At the hybrid DFT (HSE06) level, a samarium self-interstitial (Sm(i)) in rhombohedral SmRbO2 [R-3m, rhombohedral] (remark: further charges may be stable; 4f levels left out) shows a transition level above valence band (+3/+2) of 4.01 eV, a transition level below conduction band (+3/+2) of 0.92 eV, a transition level above valence band (+2/+1) of 4.28 eV and a transition level below conduction band (+2/+1) of 0.65 eV. According to r2SCAN with HSE06 band edges, an interstitial hydrogen atom (H(i)) in monoclinic CdAg4Si2S7 [Cc, monoclinic] has a transition level above valence band (+1/-1) of 1.31 eV and a transition level below conduction band (+1/-1) of 1.07 eV. According to r2SCAN with HSE06 band edges, an oxygen self-interstitial (O(i)) in rhombohedral ordered Mg0.5Zn0.5O [R-3m, rhombohedral] (remark: further charges may be stable) has a transition level above valence band (0/-2) of 3.83 eV and a transition level below conduction band (0/-2) of 0.64 eV. According to r2SCAN with HSE06 band edges, interstitial Al in 4H-AlN [P63mc] (remark: further charges may be stable) has a transition level above valence band (+3/+1) of 4.08 eV and a transition level below conduction band (+3/+1) of 1.23 eV.